First-principles data

We ran r2SCAN+D3(BJ) on NbWS₂Se₂ in #6 and found that its unit cell volume (12 atoms) is 240.3 Å³.